First-principles data

tetragonal La2 Ni1 O6 Si1 (P4/mmm, tetragonal) / DFT (PBE) (remark: another spin order may be lower) / magnetic moment: 0.59 μB/formula unit
orthorhombic Mg1 O2 Zn1 (Pmc2$_1$, orthorhombic) / r2SCAN meta-GGA / magnetic moment: 0.00 μB/formula unit
tetragonal Ce1 Cu2 Si2 (I4/mmm, tetragonal) / DFT (PBE) (remark: in its own antiferromagnetic order) / magnetic moment: 0.00 μB/formula unit
rhombohedral CrC$_3$N$_3$H$_6$S$_6$ (R$\bar{3}$, rhombohedral) / r²SCAN+rVV10 / magnetic moment: 3.00 μB/formula unit
KZn2As2 (P-3m1) / r²SCAN+rVV10 / magnetic moment: 0.00 μB/formula unit
monoclinic Bi1 La4 Si2 (Cc, monoclinic) / r2SCAN meta-GGA / magnetic moment: 0.00 μB/formula unit
hexagonal P1 Pd1 Sr1 (P$\bar{6}$m2, hexagonal) / DFT (PBEsol) / magnetic moment: 0.00 μB/formula unit
trigonal Al3 In3 S12 Sc2 (P312, trigonal) / r2SCAN meta-GGA / magnetic moment: 0.00 μB/formula unit